DFT results

r²SCAN predicts that H4Li4Rh (I4/m, tetragonal) has a ρ_ph(300 K) along the most conductive axis of 9.95 μΩ-cm.
PBEsol predicts that Ga2Zr (Cmmm, orthorhombic) has a ρ_ph(300 K) along the most conductive axis of 16.26 μΩ-cm, an electrical resistivity anisotropy ratio (max/min) of 1.78, a phonon-limited electrical resistivity at 77 K from the Ziman formula of 3.03 μΩ-cm, a phonon-limited TCR at 300 K of 0.363 % per K, a Drude scattering time τ at 300 K of 14.6 fs and a Drude plasma frequency ω_p from PBEsol of 4.12 eV.
PBEsol gives CaGeHRh (P4/nmm, tetragonal) a ρ_ph(300 K) along the most conductive axis of 16.36 μΩ-cm, an electrical resistivity anisotropy ratio (max/min) of 2.21, a phonon-limited electrical resistivity at 77 K from the Ziman formula of 2.99 μΩ-cm, a phonon-limited TCR at 300 K of 0.38 % per K, a Drude scattering time τ at 300 K of 23.5 fs and a Drude plasma frequency ω_p from PBEsol of 3.22 eV.
r²SCAN predicts that Bi2Pd (Fm-3m, cubic) has a ρ_ph(300 K) along the most conductive axis of 11.47 μΩ-cm, an electrical resistivity anisotropy ratio (max/min) of 1.00, a ρ_ph(77 K) from Ziman's formula with r2SCAN of 2.51 μΩ-cm, a temperature coefficient of resistivity (TCR) due to electron-phonon scattering at 300 K, calculated with r2SCAN of 0.341 % per K, a Drude relaxation time at 300 K (r2SCAN) of 12.7 fs and a plasma energy ħω_p (r2SCAN) of 5.80 eV.
r²SCAN gives SbZr (P63/mmc, hexagonal) a ρ_ph(300 K) along the most conductive axis of 23.30 μΩ-cm, an electrical resistivity anisotropy ratio (max/min) of 3.09, a ρ_ph(77 K) from Ziman's formula with r2SCAN of 7.85 μΩ-cm, a temperature coefficient of resistivity (TCR) due to electron-phonon scattering at 300 K, calculated with r2SCAN of 0.35 % per K, a Drude relaxation time at 300 K (r2SCAN) of 10.6 fs and a plasma energy ħω_p (r2SCAN) of 3.29 eV.
r²SCAN gives BaBiPd (P-6m2, hexagonal) a ρ_ph(300 K) along the most conductive axis of 31.47 μΩ-cm.
PBEsol predicts that N2SrTa (P63/mmc, hexagonal) has a ρ_ph(300 K) along the most conductive axis of 35.05 μΩ-cm, an electrical resistivity anisotropy ratio (max/min) of 1.40, a phonon-limited electrical resistivity at 77 K from the Ziman formula of 5.12 μΩ-cm, a phonon-limited TCR at 300 K of 0.42 % per K, a Drude scattering time τ at 300 K of 4.9 fs and a Drude plasma frequency ω_p from PBEsol of 5.09 eV.
PBEsol gives Hg2K (Imma, orthorhombic) a ρ_ph(300 K) along the most conductive axis of 39.09 μΩ-cm, an electrical resistivity anisotropy ratio (max/min) of 1.33, a phonon-limited electrical resistivity at 77 K from the Ziman formula of 10.88 μΩ-cm, a phonon-limited TCR at 300 K of 0.34 % per K, a Drude scattering time τ at 300 K of 5.7 fs and a Drude plasma frequency ω_p from PBEsol of 4.42 eV.
r²SCAN predicts that YbSnGe (Cmcm) has a ρ_ph(300 K) along the most conductive axis of 16.51 μΩ-cm, an electrical resistivity anisotropy ratio (max/min) of 3.11, a ρ_ph(77 K) from Ziman's formula with r2SCAN of 5.04 μΩ-cm, a temperature coefficient of resistivity (TCR) due to electron-phonon scattering at 300 K, calculated with r2SCAN of 0.343 % per K, a Drude relaxation time at 300 K (r2SCAN) of 9.2 fs and a plasma energy ħω_p (r2SCAN) of 4.73 eV.
PBEsol predicts that PTa (P-6m2, hexagonal) has a ρ_ph(300 K) along the most conductive axis of 11.28 μΩ-cm, an electrical resistivity anisotropy ratio (max/min) of 2.19, a phonon-limited electrical resistivity at 77 K from the Ziman formula of 1.99 μΩ-cm, a phonon-limited TCR at 300 K of 0.407 % per K, a Drude scattering time τ at 300 K of 60.7 fs and a Drude plasma frequency ω_p from PBEsol of 2.13 eV.
PBEsol predicts that CoRh2Zn (Fm-3m) has a ρ_ph(300 K) along the most conductive axis of 7.61 μΩ-cm, a mean current spin polarization ⟨P⟩ (e-ph scattering only) of 87 %, a magnitude of the mean phonon-limited current spin polarization of 87 % and a max. current spin polarization P_max over all directions (e–ph scattering only) of 87 %.
PBEsol predicts that Hf2N4ScZr (P4/mmm, tetragonal) has a ρ_ph(300 K) along the most conductive axis of 10.03 μΩ-cm, an electrical resistivity anisotropy ratio (max/min) of 1.00, a phonon-limited electrical resistivity at 77 K from the Ziman formula of 0.88 μΩ-cm, a phonon-limited TCR at 300 K of 0.45 % per K, a Drude scattering time τ at 300 K of 7.7 fs and a Drude plasma frequency ω_p from PBEsol of 7.95 eV.